{"compound": "high-pressure spodumene (LiAlSi₂O₆)", "method": "r2SCAN", "mean electron mass [electron masses]": 0.48}
{"compound": "KNbO3", "space_group": "Amm2", "method": "LMBJ", "mean electron mass [electron masses]": 0.67}